Simulation summary

With r2SCAN+D3(BJ), we obtain for TaMoSSe3 (P3m1) (remark: without LO-TO splitting) a top zone-centre optical mode of 376 cm-1.

With PET-OMAD-S (machine-learned potential), we obtain for NiCu2 (I4/mmm) (-2.4% uniaxial strain along [110], other dimensions held) (remark: without LO-TO splitting) a top zone-centre optical mode of 267 cm-1.